[r²SCAN + spin-orbit coupling] copper gold aluminum telluride (CuAuAl2Te4) (No. 82): undoped Seebeck coefficient (a, 600 K) = -643 μV/K, undoped Seebeck coefficient (a, 900 K) = -434 μV/K, undoped Seebeck coefficient (c, 600 K) = -573 μV/K, undoped Seebeck coefficient (c, 900 K) = -369 μV/K
[HSE06 + spin-orbit coupling] ZrCuSiAs-type LaZnAsO: undoped Seebeck coefficient (a, 600 K) = -388 μV/K, undoped Seebeck coefficient (a, 900 K) = -238 μV/K, undoped Seebeck coefficient (c, 600 K) = -588 μV/K, undoped Seebeck coefficient (c, 900 K) = -421 μV/K
[r²SCAN + spin-orbit coupling] copper(I) oxide (No. 74) (remark: The undoped crystal's own electrons and holes change the coefficient by 10 μV/K or more up to 10²⁰ per cm³ at 300 K, up to 10²¹ at 600 K and up to 10²¹ at 900 K, and the second set's often at heavier doping and lower temperature too. Those values, of which some even have their sign reversed, hang on the overlap, and on giving electrons and holes the same relaxation time. r2SCAN can close a real gap. HSE06 gives these bands a gap of 0.80 eV): undoped Seebeck coefficient (300 K) = -60 μV/K, undoped Seebeck coefficient (600 K) = -63 μV/K, undoped Seebeck coefficient (900 K) = -65 μV/K
[HSE06 + spin-orbit coupling] barium telluride (Ba2Te3) (No. 2): undoped Seebeck coefficient (best conducting, 900 K) = -724 μV/K, undoped Seebeck coefficient (second, 900 K) = 547 μV/K, undoped Seebeck coefficient (third, 900 K) = 302 μV/K